First-principles data

Q: What does GGA-PBEsol give for Sc2Ti2Cu8In3Ga [I4/mmm, no. 139]?
A: The cell volume is 493.4 Å³ and the number of atoms in the cell is 32.

Task: estimate the PBEsol+D3 result for Ga2SeS [R3m, no. 160].
Answer: cell volume (hexagonal axes) 270.2 Å³ and number of formula units Z 3